Simulation summary

Tl2CO3 [C2/m] by r²SCAN+rVV10 => isochoric specific heat at 298 K 0.233 J/(g K)
Hf<sub>2</sub>MoSe<sub>2</sub>Te<sub>4</sub> [#156] by r2SCAN meta-GGA => density of states within about 0.2 eV of the Fermi level 0.266 states/eV per atom
Zr<sub>3</sub>Te [#223] by DFT (PBEsol) => Poisson's ratio (Hill average) 0.363, longitudinal speed of sound in a polycrystal 4.422 km/s, transverse speed of sound in a polycrystal 2.050 km/s, elastic Debye temperature 248.2 K
BaZnFeF<sub>7</sub> [#14] by HSE06 hybrid DFT => theoretical least direct gap 5.09 eV